Calculated properties

ScGaAu2O6 (space group P2/m) by r2SCAN -> average nearest-neighbor distance around Sc (CN = 4) 2.018 Å, average nearest-neighbor distance around Ga (CN = 4) 1.943 Å